Calculated properties

r2SCAN run on KNaAsH [P3m1] finished: mean atomic volume = 24.7 Å³/atom
derived from perturbation theory for the dielectric response (r2SCAN) run on InSiSe3 [P-31m] finished: greatest of the three principal refractive indices = 2.94, average transverse effective charge of indium = 3.45 e
r2SCAN run on VPd2Cu2 [C2/m] finished: vanadium 3d occupation number per atom = 3.8, occupied V 3d band center relative to the Fermi level = -2.01 eV, palladium 4d occupation number per atom = 9.3, occupied Pd 4d band center relative to the Fermi level = -3.45 eV, copper 3d occupation number per atom = 9.7, occupied Cu 3d band center relative to the Fermi level = -2.88 eV
r2SCAN+U run on RaNiS2 [Cmcm] finished: mean atomic volume = 25.5 Å³/atom
r2SCAN run on Rb2Cu2Si8O19 [P21/m] finished: G-modulus = 27.8 GPa, modulus of elasticity in tension = 65.5 GPa, Poisson's ratio = 0.18, crystallographic density Dx = 2.90 g/cc, inverse volume compressibility = 32.8 GPa, universal anisotropy = 1.4
r2SCAN+rVV10 run on P-1 HfZrO4(001) on Im-3m W(100) (remark: an idealized interface; this method failed its lab check) finished: inverse interfacial capacitance density including ionic relaxation = -0.9 m²/F, interface contribution to EOT (relaxed ions) = -0.3 Å
r2SCAN+rVV10 run on C13H11ClO3S [P-1] finished: electron effective mass me* at 15° to [11−1] = 5.7 mₑ, electron effective mass me* at 22° to [111] = 15 mₑ, electron effective mass me* at 14° to [1−10] = 20 mₑ
r2SCAN + SOC run on HoMgIn [P-62m], mobile holes (h⁺) (remark: The undoped crystal's own electrons and holes change the coefficient by 10 μV/K or more up to 10²⁰ per cm³ at 300 K, up to 10²¹ at 600 K and up to 10²¹ at 900 K, and the second set's often at heavier doping and lower temperature too. Those values, of which some even have their sign reversed, hang on the overlap, and on giving electrons and holes the same relaxation time. r2SCAN can close a real gap. In the DFT code and without spin-orbit coupling, HSE06 gives these bands no gap) finished: 300 K Seebeck coefficient when doped to 1e+18 carriers per cubic centimeter = -14 uV/K, 300 K Seebeck coefficient when doped to 1e+19 carriers per cubic centimeter = -14 uV/K, 300 K Seebeck coefficient when doped to 1e+20 carriers per cubic centimeter = -14 uV/K, 300 K Seebeck coefficient when doped to 1e+21 carriers per cubic centimeter = 20 uV/K
r2SCAN+rVV10 run on orthorhombic BeSiN2 (010) covered by hexagonal Ru (10-10) (remark: this method failed a lab check: work of separation) finished: work of interfacial separation = 2.75 J/m²
r2SCAN run on Cu2InSe2S [Cc] finished: mean Bader charge on copper atoms = 0.50 e, mean Bader charge on indium atoms = 1.19 e, mean Bader charge on selenium atoms = -0.65 e, mean Bader charge on sulfur atoms = -0.88 e
PBEsol run on Nb3VN5 [Cm] finished: mean atomic volume = 10.6 Å³/atom
r2SCAN+rVV10 run on Sr6P3N [R-3], at 300 K finished: grain-interior phonon thermal conductivity parallel to a at 100 nm grain size = 1.6 W/m-K, grain-interior phonon thermal conductivity parallel to b at 100 nm grain size = 1.6 W/m-K, κL along c in a single 100 nm grain = 1.7 W/m-K
r2SCAN run on Fe2RuZnN [P4/mmm] finished: iron 3d occupation number per atom = 6.6, occupied Fe 3d band center relative to the Fermi level = -2.99 eV, ruthenium 4d occupation number per atom = 7.4, occupied Ru 4d band center relative to the Fermi level = -2.77 eV, zinc 3d occupation number per atom = 10, occupied Zn 3d band center relative to the Fermi level = -7.47 eV
r2SCAN run on In2HfO5 [P2_1/c] finished: formation energy = -2.53 eV per atom
r2SCAN run on Mn2FeGa [Fm-3m] finished: G-modulus = 60.0 GPa, modulus of elasticity in tension = 152 GPa, Poisson's ratio = 0.27, crystallographic density Dx = 7.39 g/cc, inverse volume compressibility = 110 GPa, universal anisotropy = 4.8
r2SCAN run on RhPS [P2_13] finished: Kurtz–Perry effective second-harmonic generation coefficient dKP = 3.91 pm/V, largest nonlinear optical coefficient d with fundamental and second harmonic polarised in the same direction = 5.35 pm/V, n = 3.955, Miller's delta = 0.001 pm/V
r2SCAN run on Sc2AuAs [Cmcm] finished: average atomic basin volume of scandium from Bader analysis = 11.3 Å^3, average atomic basin volume of gold from Bader analysis = 29.7 Å^3, average atomic basin volume of arsenic from Bader analysis = 30.1 Å^3
r2SCAN run on Li2Cu2HfS4 [C2/m] finished: cohesion energy calculated with SO coupling = 4.39 eV per atom
r2SCAN with HSE06 band edges run on double perovskite Ca2ScSbO6, substitutional tungsten on the antimony site (remark: further charges may be stable) finished: Franck–Condon shift for hole capture at charge 0 = 1.01 eV, average phonon energy for hole capture in charge state 0 = 89 meV, lower bound on the electron–phonon coupling strength (Huang–Rhys S) for hole capture at defect charge 0 = 11.3, vertical emission energy for radiative hole capture by the 0 state = 3.22 eV, free-to-bound emission linewidth at 300 K (hole capture in charge state 0) = 0.73 eV
HSE06+D3 run on Ga3SeS2 [C2/m] finished: formation energy = -0.70 eV per atom
r2SCAN run on Sr2NiGe3 [Fmmm] finished: interband imaginary permittivity ε″ at 0.5 eV = 30, interband imaginary permittivity ε″ at 0.75 eV = 31, interband imaginary permittivity ε″ at 1 eV = 17, interband imaginary permittivity ε″ at 1.25 eV = 11, interband imaginary permittivity ε″ at 1.5 eV = 11, interband imaginary permittivity ε″ at 2 eV = 11
r2SCAN run on ZrTi2InN [P4/mmm] finished: Re(ε) at 633 nm = 13, ε″(633 nm) = 21
r2SCAN+rVV10 run on InBi (indium bismuthide) [P6_3/m] finished: unscreened Drude ħω_p = 4.34 eV, minimum Drude plasma frequency over polarization directions = 4.19 eV, position of the lowest plasmon resonance = 12.11 eV, quasi-static Q_LSPR (−ε1/ε2) at 633 nm = 0.65, solar absorptance αs (opaque) = 24 %, visible light transmission (VLT) through a 10 nm film = 13 %
HSE06 run on LiHTe [Ama2] finished: theoretical smallest direct gap = 3.024 eV, hole conductivity effective mass (directional harmonic mean) = 0.609 mₑ
r2SCAN run on RhPdCuIn [F-43m] finished: unscreened Drude ħω_p = 5.19 eV, quasi-static Q_LSPR (−ε1/ε2) at 633 nm = 0.18, solar absorptance αs (opaque) = 41 %, visible light transmission (VLT) through a 10 nm film = 26 %, average interband ε₂ between 800 and 2500 nm = 26
r2SCAN with HSE06 band edges run on CdZnO2 [Pna2_1], substitutional fluorine on the oxygen site, 4a position (0.06, 0.61, 0.36), optimal growth conditions for forming this defect (remark: further charges may be stable; Its formation energy is below zero at every Fermi level, so either the crystal takes up this defect in bulk, or a competing phase that would limit it isn't listed) finished: formation energy (EF = Eg/2) = -0.86 eV
r2SCAN+rVV10 run on Sr8Bi4OF2 [I4/mmm] finished: crystallographic density Dx = 5.95 g/cc, decomposition energy (negative if stable) = 18 meV atom⁻¹, cohesive energy (E_coh) = 4.06 eV per atom
PET-OMat-S (machine-learned potential) run on HgYAuGa [F-43m] finished: incompressibility = 68 GPa
r2SCAN+rVV10 run on AgS2 [C2/m] finished: electric field gradient Vzz at Ag = 13.3 ×10²¹ V/m², Ag quadrupolar asymmetry parameter ηQ = 0.01
LDA run on Nb2WMo [Pmmm] finished: average DOS within approximately ±0.2 eV of the Fermi level = 0.593 states/eV per atom, mean carrier speed at the Fermi energy = 7.597 10⁵ m/s
r2SCAN+U+rVV10 run on Rb2MnBr4 [I4/mmm] finished: 1D u_rms(Rb) at 298 K = 0.188 Å, 1D u_rms(Mn) at 298 K = 0.128 Å, 1D u_rms(Br) at 298 K = 0.179 Å
HSE06 run on CaV2(PO4)3 [C2] finished: theoretical Eg^dir = 1.76 eV